First-principles data

When YBa₅Te₆ (space group C2/m) is calculated with r2SCAN+rVV10, the EF-referenced center of mass of the occupied Te 5p partial DOS is -3.41 eV.
We ran PBEsol+DMFT on Zn₃Co (space group I4/mmm) and found that its calculated VBM–CBM gap is 0.00 eV.
When La2AgAu (space group Pmn21) is calculated with DFT-r2SCAN, the plasma energy is 2.42 eV, the RMS Fermi velocity is 3.29 ×10⁵ m/s, the ρ0λ product is 30.7 ×10⁻¹⁶ Ω m², the minimum plasma frequency is 2.23 eV, the max. plasma freq. is 2.57 eV and the best-axis ρλ is 28.1 ×10⁻¹⁶ Ω m².
We ran DFT-r2SCAN on Ir₃RhNi₂ (space group C2/c) and found that its volume is 13.0 Å^3/atom.
We ran r2SCANh on MgSb₄Te₇ (space group P-3m1) and found that its calculated widest gap in the density of states around EF is 0.734 eV and its calculated gap between the highest occupied and lowest unoccupied levels is 0.734 eV.
When Zr2Au4Zn3 (space group C2/m) is calculated with DFT-r2SCAN, the density of states at the Fermi level is 0.41 per eV per atom.
We ran DFT-r2SCAN on NbTlO₃ (space group P1) and found that its total magnetic moment per atom is 0.00 Bohr magnetons per atom.
When Ni5(SeO3)4Br2 (space group P-1) is calculated with r2SCAN+U, the mean Ni on-site force constant is 168 N/m, the mean Se on-site force constant is 541 N/m, the mean Br on-site force constant is 49 N/m and the mean O on-site force constant is 248 N/m.
We ran r2SCAN+rVV10 on a-Te₅₁Si₄₉ (remark: a learned potential made the glass) and found that its density d is 4.08 g/cm^3.
When BaAgCuF6 (space group P312) is calculated with DFT-HSE06, the calculated VBM–CBM gap is 1.42 eV.
We ran r2SCAN+U on MnCaF₆ (space group Fm-3m) and found that its total magnetic moment per atom is 0.00 Bohr magnetons per atom.
We ran DFT-r2SCAN on AuRh₂Ge₄ (space group R-3m) and found that its real dielectric function ε1(633 nm) is -2.8 and its ε″(633 nm) is 15.